We ran r²SCAN on KSbClF₃ (Pbca) and found that its depth of the self-trapped hole's level is 2.91 eV, its hole self-trapping energy is 1.27 eV and its hole hopping barrier is 0.442 eV.